- CrAu8Al2 (#12): r²SCAN electronic density of states at the Fermi level N(EF) 0.29 per eV per atom
- K2MnSe2S (#2): r²SCAN+rVV10 distance between the nearest manganese and sulfur atoms 2.20 Å, distance between the nearest manganese and selenium atoms 2.27 Å, distance between the nearest potassium and selenium atoms 3.29 Å
- Cs2PdF6 (#225): r²SCAN static dielectric constant 4.9
- Mg3RhPd (Cmcm): r²SCAN PDOS(EF) of rhodium 4d orbitals per eV per atom of Rh 0.28, PDOS(EF) of palladium 4d orbitals per eV per atom of Pd 0.082
- La6IrCl11 (#12): r²SCAN+rVV10 shifted to the HSE06 gap long-wavelength refractive index 2.41, high-frequency dielectric constant ε∞ 5.80, n(589 nm) 2.09, Δn(λ → ∞) 0.272, birefringence at 589 nm 0.869, direct absorption edge (α = 1 μm⁻¹) 1.49 eV
- Ga2Al2P3Sb (#156): r²SCAN (remark: without LO-TO splitting) highest-frequency Γ mode without LO–TO splitting 437 1/cm
- CoSF (#10): r²SCAN electron band mass 1.30 m0
- Cu2InBS4 (#82): r²SCAN root mean square atomic displacement (S, ∥ c, 298 K) 0.087 Å, √⟨u_⊥c²⟩ of S at 298 K 0.085 Å
- Ba3U2O4N3 (#71): r²SCAN E_f -2.53 eV atom⁻¹
- K3Tb2DySe6 (#12): r²SCAN+rVV10 electron band mass 0.52 m0
- La12Ni6Zn (#204): r²SCAN plasma frequency 2.2 eV, Fermi velocity vF (rms) 0.25 ×10⁶ m/s, logarithmic average phonon frequency ω_log 5.7 meV, Allen–Dynes root-mean-square phonon frequency ω2 7.5 meV, λ⟨ω²⟩ 62 meV², phonon energy ħω where cumulative λ(ω) reaches λ/2 5.5 meV
- Ti2Mo8Ge3Si3 (#1): HSE12s near-Fermi-level density of states (DOS, window half-width ≈ 0.4 eV) 0.446 states/eV per atom
- I41/amd Mo2N(001) on Pbam PbZrO3(001): r²SCAN+rVV10 (remark: this method failed a lab check: work of separation) work per unit area to separate the interface into two free surfaces 2.75 J/m^2
- Zr3Ni (#63), (110) face, 12.3 Å thick film: HSE E_vac − EF 3.43 eV
- Bi7O5F11 (#5): r²SCAN (remark: signs depend on the cell's orientation) electronic part of the linear electro-optic coefficient r43 -0.19 pm/V, electronic part of the linear electro-optic coefficient r61 -0.05 pm/V, electronic part of the linear electro-optic coefficient r52 -0.10 pm/V, electronic part of the linear electro-optic coefficient r63 -0.11 pm/V, electronic part of the linear electro-optic coefficient r12 -0.05 pm/V, electronic part of the linear electro-optic coefficient r32 -0.16 pm/V
- Li2LaNpF8 (#82): r²SCAN shifted to the HSE06 gap index of refraction at 589 nm for light polarized perpendicular to the c-axis 1.53, refractive index nc at 589 nm 1.56
- 1T-zirconium ditelluride, tellurium–zirconium anti-site defect pair, charge: 0: r²SCAN+rVV10 (remark: ends as another defect, in which an exchanged atom lies far from the site that it was given) formation energy of a close antisite pair 5.92 eV
- LaRh2Ga2 (P4/nmm): r²SCAN superconducting gap Δ 0.56 meV, relative spread of the superconducting gap 38 %, London penetration depth λL 71 nm, SC coherence length (ξ) 93 nm, phonon-enhanced Sommerfeld coefficient 10 mJ/(K² mol of formula units), D(EF) including both spins 0.46 per eV per atom
- orthorhombic Hf3AlN (001)/orthorhombic V2B3 (010) interface: r²SCAN+rVV10 work per unit area to separate the interface into two free surfaces 4.86 J/m^2, shortest interfacial contact distance 2.26 Å, Φ(Hf3AlN) − Φ(V2B3) -0.21 eV
- Ti(0001) on Ti2N(111) (anti-rutile structure): r²SCAN+rVV10 reversible work per unit area to separate the interface into two free surfaces 3.91 J/m^2, adhesion energy Wad (capped at twice the metal's surface energy) 3.91 J/m^2, contact angle θ 51.3 degrees, vertical distance across the interface 1.24 Å
- Y2Pt3ZnGa4 (#115), neutral zinc antisite on the yttrium site, cell size N_atoms = 30: r²SCAN mean radial shift ⟨Δr⟩ of the defect's first neighbours (negative if inward) 0.009 Å, maximum host-atom displacement 0.186 Å
- Sr3MgAl8 (R3m): r²SCAN K0 54 GPa
- zinc silicate-V (#74), temp. 600 K: r²SCAN single-grain lattice thermal conductivity κl (a axis, 100 nm grain) 2.9 W/mK, phonon thermal conductivity in the b direction inside one 100 nm grain 2.6 W/mK, phonon thermal conductivity in the c direction inside one 100 nm grain 1.9 W/mK
- CsC2 (#139): WC near-Fermi-level density of states (DOS, window half-width ≈ 0.2 eV) 0.610 states/eV per atom, ⟨vF⟩ 3.867 10⁵ m/s, directionally averaged bare plasma frequency 3.190 eV, in-plane Drude plasma frequency 0.476 eV, intraband plasma energy for polarisation parallel to the c axis 5.484 eV, direction-averaged ρλ 22.06 10⁻¹⁶ Ω m²
- SmN (samarium nitride) (#225): r²SCAN K0 158 GPa
- Hf2Cr3Ir (#194): r²SCAN electronic density of states at the Fermi level N(EF) 0.70 per eV per atom
- LaY3Se6 (Fdd2): PET-OMAD-S (machine-learned potential) E_f -1.86 eV atom⁻¹
- K2PbPuS4 (#10): r²SCAN+rVV10 EFG Vzz (Pb) 2.72 ×10²¹ V/m², asymmetry parameter of the electric field gradient at Pb 0.29
- La2FeRhTe6 (#164): r²SCAN+rVV10 (remark: the magnetic order is undecided) largest atom-resolved magnetic moment 3.36 μB, saturation magnetic polarisation Js 0.00 T, absolute spin polarisation at the Fermi level 0.00 %, energy change from FM to the most stable non-FM ordering -3 meV per magnetic atom
- CoPdPt (#63): r²SCAN net magnetization 0.94 μB/atom
- Ba6N3IBr2 (#164): r²SCAN+rVV10 shifted to the HSE06 gap index of refraction at 589 nm for light polarized perpendicular to the c-axis 2.42, refractive index nc at 589 nm 2.44
- CuHgCdTe3 (#12): r²SCAN+rVV10 energy above the convex hull of competing phases 101 meV/atom, DOS at the Fermi level 0.41 per eV per atom